r2SCAN with HSE06 band edges gives Dy on the Ba site in TiMg$_3$BaN$_4$ (space group Cm) (in the growth that favours it most) (remark: further charges may be stable) a formation energy E$_f$ of the defect with charge +1 for a Fermi level at the top of the valence band of -0.41 eV and a formation energy E$_f$ of the defect with charge -1 for a Fermi level at the top of the valence band of 5.90 eV. r2SCAN+rVV10 with HSE06 band edges predicts that Sr on Ag's site in BaAg2GeSe4 (space group I222) (in the growth that favours it most) (remark: further charges may be stable) has a formation energy E$_f$ of the defect with charge +1 for a Fermi level at the top of the valence band of 1.14 eV and a formation energy E$_f$ of the defect with charge -1 for a Fermi level at the top of the valence band of 2.71 eV. HSE06 gives LaCeAl2O6 (space group R32) a calculated direct band gap of 3.59 eV. HSE06 gives ordered Cs$_{0.5}$Rb$_{0.5}$S (space group Pmc2$_1$) a calculated band gap of 2.87 eV. r2SCAN gives Co3PdN (space group Pm-3m) a rigidity modulus of 86 GPa. r2SCAN gives BiZr$_5$ (space group Cmmm) a net spin magnetisation including spin-orbit coupling of 0.52 μB per formula unit. r2SCAN predicts that IrSe$_2$F (space group C2/m) has an Ir-projected mean phonon frequency of 159 cm⁻¹, a Se-projected mean phonon frequency of 184 cm⁻¹ and a F-projected mean phonon frequency of 286 cm⁻¹. r2SCAN predicts that Sc$_4$N$_2$S$_3$ (space group C2/m) (at 300 K) has a phonon thermal conductivity in the a direction inside one 100 nm grain of 4.6 W m⁻¹ K⁻¹, a grain-interior phonon thermal conductivity parallel to b at 100 nm grain size of 9.0 W m⁻¹ K⁻¹ and an intragranular κ$_{lat}$ along the c axis (grain size 100 nm) of 4.6 W m⁻¹ K⁻¹.